First-principles data

| compound | space group | theory | result |
|---|---|---|---|
| CsCl-type FeAl | - | r2SCAN+rVV10 | volume of the unit cell (Z = 1) 23.02 Å³ |
| MgFeCrO4 | Imma | r2SCAN+U | volume of the unit cell 296.8 Å³; number of atoms in the cell 28 |
| EuGe<sub>2</sub>Si<sub>4</sub>C<sub>8</sub> | Imm2 | PBE+U | volume of the unit cell 389.1 Å³; number of formula units Z 2; volume per atom 12.97 Å³ |
| Pt<sub>5</sub>HgAs | P4/mmm | r2SCAN+rVV10 | volume of the unit cell 114.5 Å³; number of formula units Z 1 |